* WC-type NbN [P-6m2], -3% biaxial strain in the (10-10) plane: PBEsol+DMFT computed band gap 0.0 eV; vs measured: unstrained NbN (phase not stated): band gap = 0 eV (a metal, no gap)
* Ru4RhPt [C2/m]: r²SCAN computed band gap 0.0 eV
* tetragonal K₂MgGeS₄ [#121]: LDA computed band gap 2.7 eV
* orthorhombic V₆Cr₅Si (vanadium chromium silicide) [#71]: r²SCAN computed band gap 0.0 eV